DFT results

compound, symmetry, functional, result
IrIn₃, P4₂/mnm, r2SCAN+rVV10, unit cell volume 354.6 Å³; number of formula units Z 4
InB₅P₆, Amm2, PBE+D3(BJ), cell volume V (24 atoms) 404.0 Å³